DFT results

According to PBE, AuNiSi4 (P4/mmm) has a cell volume V of 95.05 Å³, a number of formula units Z of 1 and a volume per atom of 15.84 Å³.
At the LDA level, chalcopyrite CdGeAs2 shows a cell volume V of 392.2 Å³ and a number of atoms in the cell of 16.
According to PBEsol, Ru4Zr2HfGe2Si2 (Immm) has a conventional cell volume of 345.1 Å³ and a number of atoms in the cell of 22.
According to r²SCAN, Pd3MgSrSi (P-6m2) has a conventional cell volume (6 atoms) of 111.9 Å³ and a volume per atom of 18.65 Å³.
According to PBEsol, MoW (Cmmm) has a unit-cell volume of 62.06 Å³ and a number of formula units Z of 2.
According to PET-OMat-S+D3(BJ) (machine-learned potential), Hg5S2Se3 (R3m) has a unit cell volume (hexagonal axes) of 841.4 Å³ and a number of formula units Z of 3.
At the r²SCAN level, orthorhombic RuScSi shows a cell volume V of 191.4 Å³ and a number of formula units Z of 4.
According to r2SCAN+U+rVV10, Cu2MgP2O8 (P1) has a cell volume of 139.8 Å³, a number of formula units Z of 1 and a volume per atom of 10.75 Å³.
At the r²SCAN level, BePtOs2 (P4mm) shows a unit cell volume (Z = 2) of 101.9 Å³ and a volume per atom of 12.74 Å³.
At the r2SCAN+rVV10 level, GaNaSb4 (F222) shows a cell volume V (24 atoms) of 763.2 Å³.
According to PBE, InAu (Cmmm) has a cell volume V (Z = 2) of 86.76 Å³ and a volume per atom of 21.69 Å³.
According to r²SCAN, Ag2Si3 (P-3m1) has a cell volume of 92.52 Å³, a number of formula units Z of 1 and a volume per atom of 18.50 Å³.
At the r²SCAN level, LaSc3Ag2 (P4/mmm) shows a conventional cell volume (6 atoms) of 140.8 Å³.
At the r²SCAN level, Rb4Ge9 (I4mm) shows a cell volume of 877.0 Å³ and a number of formula units Z of 2.
According to r²SCAN, NbNaO3 (C2/c) has a unit cell volume of 553.0 Å³ and a number of formula units Z of 8.
At the HSE06 level, Ga2O3 (Pnnm) shows a unit cell volume of 151.4 Å³, a number of formula units Z of 2 and a volume per atom of 15.14 Å³.
According to SevenNet-l3i5 (machine-learned potential), Pt2GeSi (P21/m) has a unit cell volume of 130.2 Å³ and a number of formula units Z of 2.
At the PBE+D3(BJ) level, AlGaO3 (R-3c) shows a volume of the unit cell (hexagonal axes) of 280.7 Å³ and a number of atoms in the cell of 30.
According to r2SCAN+rVV10, NbNaTe2 (P63/mmc) has a cell volume V of 200.5 Å³ and a number of formula units Z of 2.
According to PET-OMat-S (machine-learned potential), SnSi5C4Ge2 (P3m1) has a unit cell volume of 174.5 Å³ and a number of atoms in the cell of 12.
According to r²SCAN, Ga2Al3Sb5 (C2) has a volume of the unit cell of 585.7 Å³ and a number of formula units Z of 2.
According to PET-OMat-S (machine-learned potential), RuNi (P4/mmm) has a cell volume (2 atoms) of 24.67 Å³.
At the r²SCAN level, TiNi6Zn (P4/mmm) shows a volume of the conventional unit cell of 89.52 Å³ and a number of atoms in the cell of 8.
At the optPBE-vdW level, Sn2LaMg (P4/mmm) shows a unit cell volume (4 atoms) of 110.2 Å³ and a volume per atom of 27.54 Å³.
At the r²SCAN level, SrB2PbO6 (R-3) shows a volume of the conventional unit cell (hexagonal axes, 30 atoms) of 380.7 Å³.
According to r²SCAN, Sc4NiRh2Pt (R-3m) has a volume of the conventional unit cell (hexagonal axes, 24 atoms) of 399.6 Å³ and a volume per atom of 16.65 Å³.
At the HSE06 level, AgPt7 (Fm-3m) shows a cell volume V of 489.3 Å³ and a number of atoms in the cell of 32.
According to PET-OMAD-S (machine-learned potential), V2MgO6 (C2/m) has a unit-cell volume (18 atoms) of 236.0 Å³.
According to r²SCAN, Y2BiO3Br3 (C2/m) has a cell volume of 771.5 Å³ and a number of atoms in the cell of 36.
At the MACE-MPA-0+D3(BJ) (machine-learned potential) level, SO3 (Ama2) shows a cell volume (Z = 4) of 218.0 Å³.
At the r²SCAN level, MgCa5 (P4/mmm) shows a unit-cell volume of 236.1 Å³ and a number of formula units Z of 1.
According to HSE06, Mo4CrNb3 (P4/mmm) has a cell volume (Z = 1) of 125.8 Å³.